First-principles data

1. tetragonal Ti2FeRh2Sn2 [P-4m2, #115]: r²SCAN unit-cell volume (7 atoms) 118.2 Å³
2. orthorhombic Cd4STe2Se [Pmm2, #25]: RPBE unit-cell volume 267.3 Å³, number of atoms in the cell 8
3. HfTi2V2N5 [Immm]: GFN1-xTB (tight binding) unit-cell volume (Z = 2) 172.2 Å³, volume per atom 8.608 Å³
4. monoclinic MgCoMo2O8 [C2/m, #12]: PBE+U unit-cell volume (48 atoms) 661.0 Å³
5. tetragonal Sb2S2Te [I4/mmm, #139]: r²SCAN unit-cell volume 256.8 Å³, number of formula units Z 2
6. rhombohedral Cd2SSe [R-3m, #166]: AM05 unit-cell volume (hexagonal axes, 12 atoms) 254.3 Å³
7. trigonal Cs3H2F [P-3m1, #164]: r²SCAN unit-cell volume 182.1 Å³, number of atoms in the cell 6
8. tetragonal MnPdGa2 [P4/mmm, #123]: MACE-MPA-0 (machine-learned potential) (remark: not the ground state) unit-cell volume 57.86 Å³, number of formula units Z 1